Re2Ru3Os2Ir5 (space group #6) was studied in r2SCAN meta-GGA, where its total magnetic moment equals 0.00 μB per formula unit.

Within MS2, Yb2Ti2O7 (space group #227) is found to have a magnetic moment per formula unit of 2.00 μB.

Cr3TeO8 (space group #71) was studied in r²SCAN+U, where its net moment equals 0.00 μB/formula unit.

Within r²SCAN+rVV10, Sr2IrRuFe2Si4 (space group #21) (remark: another spin order may be lower) is found to have a total spin moment of 2.87 μB per formula unit.

La2NiO3F2 (space group Cccm) was studied in r²SCAN+U, where its total spin moment equals 0.00 μB/formula unit.

Within r2SCAN meta-GGA, LaMgCo2 (space group #51) (remark: the magnetic order is undecided) is found to have a magnetic moment of 3.05 μB/formula unit.

Within r2SCAN meta-GGA, CaSiTeO6 (space group #14) is found to have a total spin moment of 0.00 μB/formula unit.

Within r²SCAN+rVV10, In23MoSe30S6 (space group Cm) is found to have a net moment per formula unit of 0.00 μB.

K2NaNbO4 (space group #11) was studied in r2SCAN meta-GGA, where its net magnetic moment equals 0.00 μB per formula unit.

Co3In2P4 (space group #6) was studied in r²SCAN+rVV10 (remark: the magnetic order is undecided), where its magnetic moment equals 0.39 μB per formula unit.

Within r²SCAN+rVV10, Ag3Ga4Se8 (space group #81) is found to have a magnetic moment per formula unit of 0.00 μB.

PbMgCdO4 (space group Cmc21) was studied in r2SCAN meta-GGA, where its net magnetic moment per f.u. equals 0.00 μ_B.